Calculated properties

* Ca4FeO5 in R-3m: r2SCAN+U cell volume V (hexagonal axes, Z = 3) 387.9 Å³
* In₂Sc₃Y₃N₈ in No. 10: GGA-PBEsol cell volume V (Z = 1) 203.6 Å³
* Cs6BiSbS6 in R3m: DFT-LDA cell volume V (hexagonal axes, 42 atoms) 1416 Å³
* Al₈Fe₄Ti in No. 139: r²SCAN cell volume V (Z = 2) 360.1 Å³
* SbGaO₃ in No. 54: MACE-MPA-0+D3(BJ) (machine-learned potential) cell volume V (Z = 4) 272.2 Å³
* Pb2GeSn in R-3m: rev-vdW-DF2 cell volume V (hexagonal axes, 24 atoms) 885.1 Å³
* PdSb₂ (palladium diantimonide) in No. 58: GGA-PBEsol cell volume V (Z = 2) 140.1 Å³
* PaHSI in No. 160: r2SCAN+rVV10 cell volume V (hexagonal axes) 282.2 Å³, number of atoms in the cell 12, volume per atom 23.52 Å³